orthorhombic Ag₃FeF₇ (space group Cmmm, #65) by r2SCAN+U => energy above hull 2 meV/atom, states at Fermi level 0.31 per eV per atom, unenhanced Sommerfeld coefficient 7.9 mJ/(mol K²), density 5.47 g/cm³
rhombohedral InBS₂ (space group R3̄m, #166) by DFT (r2SCAN) => isochoric heat capacity (50 K) 28.8 J/(mol K), isochoric heat capacity (100 K) 46.0 J/(mol K), isochoric heat capacity (200 K) 68.0 J/(mol K), isochoric heat capacity (298 K) 80.4 J/(mol K), isochoric heat capacity (600 K) 93.6 J/(mol K), isochoric heat capacity (1000 K) 97.2 J/(mol K)
tetragonal Mn₄FeNi₁₅ (space group P4/mmm, #123) by DFT (r2SCAN) => energy above hull 0.0 meV/atom, cohesive energy 4.56 eV/atom, states at Fermi level 0.41 per eV per atom, unenhanced Sommerfeld coefficient 19.4 mJ/(mol K²), density 8.64 g/cm³
a-Al₀.₄₉Si₀.₃₂Hf₀.₁₉O₁.₂₈N₀.₃₂ by r2SCAN+rVV10 (remark: a learned potential made the glass) => vibrational entropy at 300 K 1.73 k_B per atom, zero-point energy 91.8 meV/atom
TaWMn4 (space group P-3m1) by DFT (r2SCAN) => energy above hull 59 meV/atom, cohesive energy 4.80 eV/atom, states at Fermi level 0.75 per eV per atom, unenhanced Sommerfeld coefficient 10.68 mJ/(mol K²), density 11.74 g/cm³, formation energy with spin-orbit coupling 0.006 eV/atom
trigonal GeSiO₄ (space group P3₁21, #152) by DFT (r2SCAN) => isochoric heat capacity (50 K) 15.0 J/(mol K), isochoric heat capacity (100 K) 38.4 J/(mol K), isochoric heat capacity (200 K) 73.2 J/(mol K), isochoric heat capacity (298 K) 96.0 J/(mol K), isochoric heat capacity (600 K) 129.0 J/(mol K), isochoric heat capacity (1000 K) 141.0 J/(mol K)
CdSnSe2 (space group P4/mmm) by DFT-PBEsol => mean linear thermal expansion coefficient at 300 K 19.67 10⁻⁶/K, mean Grüneisen parameter at 300 K 2.206, heat capacity at constant pressure at 300 K 102.04 J/(mol K), entropy at 298.15 K 181.12 J/(mol K)
TiVRh6 (space group P4/mmm) by DFT (r2SCAN) => energy above hull 0.0 meV/atom, cohesive energy 5.80 eV/atom, states at Fermi level 0.58 per eV per atom, unenhanced Sommerfeld coefficient 10.96 mJ/(mol K²), density 10.86 g/cm³
tetragonal ZrTa₂Al (space group P4mm, #99) by DFT (r2SCAN) => energy above hull 104 meV/atom, cohesive energy 6.48 eV/atom, states at Fermi level 0.70 per eV per atom, unenhanced Sommerfeld coefficient 6.64 mJ/(mol K²), density 10.68 g/cm³, formation energy with spin-orbit coupling -0.183 eV/atom
IrRhZnGa (space group F-43m) by PBEsol+DMFT => electronic heat capacity coefficient γ 2.456 mJ/(mol K²)
monoclinic TaV₂SnS₈ (space group P2/m, #10) by PBEsol+DMFT => electronic heat capacity coefficient γ 72.68 mJ/(mol K²)
cubic ScCoPdAl (space group F4̄3m, #216) by DFT (r2SCAN) => energy above hull 24 meV/atom, cohesive energy 4.81 eV/atom, states at Fermi level 0.34 per eV per atom, unenhanced Sommerfeld coefficient 3.24 mJ/(mol K²), density 6.62 g/cm³
trigonal GaGeAsSe (space group P3m1, #156) by r2SCAN+rVV10 => isochoric heat capacity (50 K) 31.2 J/(mol K), isochoric heat capacity (100 K) 61.6 J/(mol K), isochoric heat capacity (200 K) 86.0 J/(mol K), isochoric heat capacity (298 K) 93.2 J/(mol K), isochoric heat capacity (600 K) 98.0 J/(mol K), isochoric heat capacity (1000 K) 99.2 J/(mol K)
Ta3NbFe4Co4Ga4 (space group P-43m) by PBEsol+DMFT => electronic heat capacity coefficient γ 93.82 mJ/(mol K²)
monoclinic Li₃Pa₂ZrSe₆ (space group C2/m, #12) by DFT (r2SCAN) => energy above hull 38 meV/atom, cohesive energy 4.71 eV/atom, states at Fermi level 0.39 per eV per atom, unenhanced Sommerfeld coefficient 10.9 mJ/(mol K²), density 6.46 g/cm³, formation energy with spin-orbit coupling -1.510 eV/atom
tetragonal TiCoPdZn (space group P4mm, #99) by DFT (r2SCAN) => energy above hull 65 meV/atom, cohesive energy 4.18 eV/atom, states at Fermi level 0.40 per eV per atom, unenhanced Sommerfeld coefficient 3.80 mJ/(mol K²), density 8.45 g/cm³
trigonal Mg₂Zr₄CN (space group P3̄m1, #164) by DFT (r2SCAN) => energy above hull 54 meV/atom, cohesive energy 5.58 eV/atom, states at Fermi level 0.60 per eV per atom, unenhanced Sommerfeld coefficient 11.36 mJ/(mol K²), density 4.89 g/cm³
tetragonal PtS by DFT (r2SCAN) => mean linear thermal expansion coefficient at 300 K 3.901 10⁻⁶/K, mean Grüneisen parameter at 300 K 0.830, heat capacity at constant pressure at 300 K 43.32 J/(mol K), entropy at 298.15 K 55.96 J/(mol K) [experiment: heat capacity = 43.4 J/(mol K) (cooperite (B17), 298 K), standard entropy = 55.1 J/(mol K) (298 K)]
trigonal Nb₃V₄W₂ (space group P3̄m1, #164) by DFT (r2SCAN) => energy above hull 96 meV/atom, cohesive energy 5.98 eV/atom, states at Fermi level 1.19 per eV per atom, unenhanced Sommerfeld coefficient 25.29 mJ/(mol K²), density 10.21 g/cm³, formation energy with spin-orbit coupling 0.015 eV/atom
orthorhombic HfVMo₂N₂ (space group Amm2, #38) by PBEsol+DMFT => electronic heat capacity coefficient γ 12.162 mJ/(mol K²)
orthorhombic TiS₅ (space group Cmcm, #63) by r2SCAN+rVV10 => energy above hull 103 meV/atom, cohesive energy 4.05 eV/atom, states at Fermi level 0.005 per eV per atom, unenhanced Sommerfeld coefficient 0.066 mJ/(mol K²), density 2.84 g/cm³
tetragonal Zr₂TiCu₃ (space group P4/mmm, #123) by PBEsol+DMFT => electronic heat capacity coefficient γ 23.322 mJ/(mol K²)
a-Ta₂O₅–ZrO₂–Y₂O₃–Sc₂O₃ (28.1 mol% Ta₂O₅, 43.8 mol% ZrO₂, 15.6 mol% Y₂O₃, 12.5 mol% Sc₂O₃) by r2SCAN+rVV10 (remark: a learned potential made the glass) => vibrational entropy at 300 K 2.36 k_B per atom, zero-point energy 68.6 meV/atom
trigonal NaLaCu₂P₂ (space group P3̄m1, #164) by DFT (r2SCAN) => energy above hull 0.0 meV/atom, cohesive energy 4.09 eV/atom, states at Fermi level 0.11 per eV per atom, unenhanced Sommerfeld coefficient 1.56 mJ/(mol K²), density 5.09 g/cm³